Calculated properties

Within r²SCAN+rVV10, the BaF2(111) (Fm-3m)/SnSb2Te4(0001) (R-3m) interface is found to have a W_sep of 0.301 J m⁻², a closest atomic contact across the interface of 3.49 angstrom and an interface dipole (ID) of 0.00194 eV.
Within r2SCAN, K2Mg5Sn3 in I4/mmm, no. 139 is found to have a width of the photon-energy range with indefinite permittivity of 0.10 eV, a metric chroma (C*) of 3, a CIELAB L* of 80, a CIE a* of -3, a CIELAB yellow-blue coordinate b* of 0.0 and a solar absorptance αs (flat surface) of 51 %.
amorphous 34.8Ta2O5-51.9TiO2-13.3La2O3 (mol%) was studied in r2SCAN (remark: a learned potential made the glass), where its dielectric constant κ (static) equals 22.151.
Within r2SCAN, Sc3Mo2Ge3 in P63/mcm is found to have a formation energy per atom of -0.66 eV atom⁻¹.
BaLu2O4 in Pnma, no. 62 was studied in HSE06, where its theoretical direct band gap equals 4.69 eV, its theoretical Eg (with SOC) equals 4.67 eV and its theoretical SOC-corrected minimum direct gap equals 4.67 eV.
Within r2SCAN, Cu7Sn in Fm-3m, no. 225 is found to have a Cu 3d orbital occupancy per atom of 9.8, a mean energy of the filled copper 3d states measured from the Fermi level of -3.21 eV, a Sn 5s orbital occupancy per atom of 1.5, a mean energy of the filled tin 5s states measured from the Fermi level of -8.70 eV, a Sn 5p orbital occupancy per atom of 3.4 and a mean energy of the filled tin 5p states measured from the Fermi level of -4.61 eV.
Within HSE06, the point defect Nb_Hf in hafnium pyroarsenate in P2_1/c, no. 14 is found to have an ε(+1/0) − Ev of 4.02 eV, an Ec − ε(+1/0) of 2.23 eV, an ε(0/-1) − Ev of 4.42 eV, an Ec − ε(0/-1) of 1.82 eV, an ε(-1/-3) − Ev of 4.56 eV and an Ec − ε(-1/-3) of 1.68 eV.
Within r²SCAN+rVV10 shifted to the HSE06 gap, SiH4Te in Amm2, no. 38 is found to have a refractive index n along [100] at λ = 589 nm of 2.30, an index of refraction along b at a wavelength of 589 nm of 1.79 and a refractive index along the c axis at 589 nm of 1.93.
K4PaPu3Te8 in R-3m, no. 166 was studied in r²SCAN+rVV10, where its degree of spin polarization of the current equals 100 %.
Within r2SCAN, LaMg4Ga2 in P42/mnm is found to have a magnitude of e²qQ/h at the Mg site of 2.76 MHz, a highest pure quadrupole resonance frequency of magnesium of 0.785 MHz, an EFG tensor eigenvalue Vzz for Ga of 4.64 ×10²¹ V/m², a η of the EFG at Ga of 0.09, a magnitude of e²qQ/h at the Ga site of 19.2 MHz and a highest pure quadrupole resonance frequency of gallium of 9.61 MHz.
Within LDA, ScRhPdCd in F-43m, no. 216 is found to have a formation energy per atom of -0.71 eV atom⁻¹.
Within r2SCAN, CuInV4S8 in I-4m2, no. 119 is found to have a Curie-Weiss temperature θCW of 557 K.
Within r²SCAN+rVV10, Tl2ErYSe4 in P2/m (remark: 4f levels left out) is found to have an energy above hull (E_hull) of 0.0 meV/atom, a ρ of 7.21 g/cm3 and a ΔEf with SOC of -1.571 eV atom⁻¹.
Within HSE06, a (110)-oriented film of W2Mo3 (about 9 Å thick, with Nb for the outermost Mo) is found to have a theoretical bandgap energy of 0.00 eV.
Within r²SCAN+rVV10, 1T-niobium disulfide in P-3m1, no. 164 is found to have a real part of the dielectric constant at a wavelength of 633 nm of -0.73 and an ε2 at 633 nm of 6.5.
AcCuSbH in P3m1, no. 156 was studied in r2SCAN, where its in-plane (ab) electron effective mass equals 0.16 m0 and its electron effective mass along [001] equals 0.60 m0.